ScPtCuGa (F-43m) | r²SCAN | cell volume per atom 15.4 A^3/atom
CuPt-ordered In0.5Al0.5P, 3 GPa | PBEsol on HSE06 bands + SOC | spherically averaged electron mobility μ_n (300 K) 334.6 cm² V⁻¹ s⁻¹ | mobility of electrons within the basal plane at T = 300 K 308.3 cm² V⁻¹ s⁻¹ | electron mobility parallel to c at 300 K 387.0 cm² V⁻¹ s⁻¹ | one-third of the trace of the hole mobility tensor at 300 K 194.3 cm² V⁻¹ s⁻¹ | μ_h (⊥ c, 300 K) 257.2 cm² V⁻¹ s⁻¹ [measured: In0.5Al0.5P (alloy, F-43m): electron mobility = 400 cm²/(V s) (1e+17 carriers per cm³, 300 K, n-type, Se-doped)]
orthorhombic Ba2In2O5(100)/tetragonal GeO2(110) heterojunction | r2SCAN+rVV10 with HSE06 band edges | barrier height for holes going from Ba2In2O5 to GeO2 3.09 eV | barrier height for electrons going from GeO2 to Ba2In2O5 1.52 eV
Co5Ge3 (Cmmm), neutral germanium-on-cobalt antisite (GeCo) (next to 7 Co and 6 Ge), 32-atom simulation cell | GGA-PBEsol (remark: doubtful) | net spin magnetisation per cell 0.578 μ_B
Ag2GeSeS2 (Cmc21) | DD-r2SCANH with spin-orbit coupling | calculated band gap 1.55 eV
LiBiSnTe3 (P3m1) | r2SCAN+rVV10 | E_f -0.49 eV/atom
amorphous Ni78B22 | r²SCAN (remark: a learned potential made the glass) | ρ 8.39 g/cm3
La3Au4Zn4 (Immm) | r²SCAN | first-neighbor distance r(Au–Zn) 2.58 Å | first-neighbor distance r(La–Au) 3.24 Å
AlSi2O6 (C222), neutral Al vacancy, 36-atom cell | BLYP | density of states within about 0.4 eV of the Fermi energy 0.700 states/eV per atom
KPtIn3 (I4mm) | r2SCAN+rVV10 | calculated band gap 0.00 eV
Co3ZnAl4 (P4/mmm) | r²SCAN | Co-3d N(E_F) per eV per Co atom 0.32 | Zn-3d N(E_F) per eV per Zn atom 0.007 | Al-3p N(E_F) per eV per Al atom 0.11
Cs3BiO3 (P213) | r²SCAN (remark: signs depend on the cell's orientation) | second-order non-linear optical coefficient d14 -0.19 pm/V